| compound | space group | case | functional | formation energy [eV/atom] |
|---|---|---|---|---|
| CsKAgF$_5$ | Pmmm | SL with (m, n) = (3, 3) | r2SCAN | -2.1 |